First-principles data

crystal, symmetry, system, method, remark, result
LaSbO, "I4/mmm, #139", -, DFT-HSE06, -, computed band gap 0.00 eV
trigonal Nd₂O₂S (0001) deposited on hexagonal WS₂ (0001), -, -, r2SCAN+rVV10, -, interface separation energy 0.41 J m⁻²; shortest film–substrate distance 2.91 Å; interfacial dipole energy -0.02 eV
Al₂MgTe₄(100), "I-4, #82", "Te termination above a half-occupied layer of Te and MgAl₂, from the bulk band edges", r2SCAN+rVV10, -, E_vac − E_VBM 6.46 eV
Al2SnOCl6, P21/c, -, r2SCAN+rVV10, -, DOS effective mass m_d* of the conduction band 5.7 m_e; 300 K effective density of conduction-band states N_C 3.5e+20 cm^-3; energy separation between the two lowest conduction bands 0.00 eV; effective hole mass 22 m_e; hole density-of-states effective mass 13 m_e; hole effective density of states (Nv) at 300 K 1.1e+21 cm^-3
As-terminated ErAs(001)/GaAs(001) heterointerface with Si substituted for Ga, -, 1.56×10¹⁴ per cm², DFT-HSE06, a nearly equal site gives another shift; the Fermi level reaches a band edge; a lone dopant may differ; an idealized interface; the same calculation in r2SCAN failed its lab check on Si and Ge, electron injection barrier at the contact 0.74 eV; valence-band Schottky barrier 0.61 eV
Sn₂Rh₄YLa, "P-6m2, #187", -, DFT-r2SCAN, -, plasma frequency 3.87 eV; Fermi velocity v_F (rms) 4.81 ×10⁵ m/s; interconnect figure of merit ρλ 16.6 ×10⁻¹⁶ Ω m²; minimum plasma frequency 3.08 eV; plasma frequency along the direction where it is highest 4.20 eV; resistivity scaling figure of merit ρλ for the best axis 14.3 ×10⁻¹⁶ Ω m²
GePS, "Pnna, #52", at 600 K, r2SCAN+rVV10, -, frequency ω at which the normalized cumulative κ_L of 100 nm grains reaches 50% 60 cm^-1; frequency ω at which the normalized cumulative κ_L of 100 nm grains reaches 90% 154 cm^-1
BaSrMgSb2, Cmc21, at 600 K, r2SCAN+rVV10, -, frequency ω at which the normalized cumulative κ_L of 100 nm grains reaches 50% 43 cm^-1; frequency ω at which the normalized cumulative κ_L of 100 nm grains reaches 90% 92 cm^-1
amorphous Si22Se78, -, -, r2SCAN with HSE06's shift, a learned potential made the glass, refractive index at a wavelength of 1550 nm 2.217
Si₂Al, "P4/mmm, #123", on the lattice of Ga2Al, DFT-PBEsol, -, ρ_0λ along c 4.697 10⁻¹⁶ Ω m²
CuRuSc₄, "P4/mmm, #123", -, DFT-r2SCAN, -, 450 nm reflectance 39 %; 550 nm reflectance 42 %; 633 nm reflectance 53 %; 650 nm reflectance 55 %
Pt₂YSr, "Pmn2₁, #31", -, DFT-r2SCAN, -, 450 nm reflectance 46 %; 550 nm reflectance 45 %; 633 nm reflectance 50 %; 650 nm reflectance 49 %